crystal; symmetry; method; ΔH_f [eV atom⁻¹]
orthorhombic LaScSe2O2; Aea2; LDA; -2.59
monoclinic Mg2Sn2P3As; C2; SOGGA; -0.24